Simulation summary

We ran DFT (r2SCAN) on CaRuB (space group P-6m2) and found that its orbital-resolved DOS at EF for Ca 3d (eV⁻¹ per Ca atom) is 0.16, its orbital-resolved DOS at EF for Ru 4d (eV⁻¹ per Ru atom) is 0.41 and its orbital-resolved DOS at EF for B 2p (eV⁻¹ per B atom) is 0.20.
We ran r²SCAN+SOC on hole-type charge carriers in HfBe5 (space group P6/mmm, No. 191) (remark: The undoped crystal's own electrons and holes change the coefficient by 10 μV/K or more up to 10²¹ per cm³ at 300 K, up to 10²¹ at 600 K and up to 10²¹ at 900 K, and the second set's often at heavier doping and lower temperature too. Those values hang on the overlap, and on giving electrons and holes the same relaxation time. HSE06 gives these bands no gap) and found that its maximum power factor per unit relaxation time (PF/τ) at 300 K is 3.2 ×10¹⁰ W/(m K² s), its maximum power factor per unit relaxation time (PF/τ) at 600 K is 8.9 ×10¹⁰ W/(m K² s) and its maximum power factor per unit relaxation time (PF/τ) at 900 K is 13 ×10¹⁰ W/(m K² s).
We ran DFT (r2SCAN) on Au6InSn (space group P4/mmm, No. 123) and found that its reflectivity at 450 nm is 60 %, its reflectivity at 550 nm is 71 %, its reflectivity at 633 nm is 80 % and its reflectivity at 650 nm is 81 %.
When Cs2AgAmI6 (space group Fm-3m, No. 225) is calculated with r²SCAN+rVV10, the ΔHf is -1.32 eV per atom.
We ran r²SCAN+U on Bi6CoO8(SO4)2 (space group C2, No. 5) and found that its sulfur 3p occupation number per atom is 1.2, its centroid of the occupied S 3p PDOS (E_VBM = 0) is -7.31 eV, its oxygen 2p occupation number per atom is 5.0 and its centroid of the occupied O 2p PDOS (E_VBM = 0) is -3.47 eV.
When TiRhSn (space group P-62m, No. 189) is calculated with DFT (r2SCAN), the net spin moment is 0.11 μ_B/atom.
When La4MgZn2Ga (space group R-3m, No. 166) is calculated with DFT (r2SCAN), the interband ε2 at 3 eV is 11 and the interband ε2 at 5 eV is 4.8.
We ran DFT (r2SCAN) on BaTeO4 (space group P21/c, No. 14) and found that its density of states effective mass for electrons is 0.59 m₀, its effective DOS Nc (T = 300 K) is 1.1e+19 cm^-3, its energy of the next conduction band above the lowest one is 0.43 eV, its hole effective mass is 2.9 m₀, its DOS effective mass m*_DOS (holes) is 2.7 m₀ and its effective density of states in the valence band at 300 K is 1.1e+20 cm^-3.